Computed values

Compound & Symmetry & Theory & Refractive index extrapolated to infinite wavelength & Clamped-ion dielectric permittivity ε(∞) & Optical constant n at 589 nm & Abbe number V$_d$ & Optical absorption edge at 1 μm⁻¹ (direct transitions only) [eV] & Calculated onset–gap separation (E$_{onset}$ − E$_{gap}$) [eV] \\
\hline
cubic rubidium aluminum hydride Rb$_3$AlH$_6$ & Fm$\bar{3}$m & r²SCAN shifted to the HSE06 gap & 1.71 & 2.92 & 1.75 & 26 & 4.51 & 0.74 \\